DFT results

Task: estimate the DFT (r2SCAN) result for ordered AlSb$_{0.5}$As$_{0.5}$ (#115).
Answer: volume of the unit cell 104.3 Å³ and number of atoms in the cell 4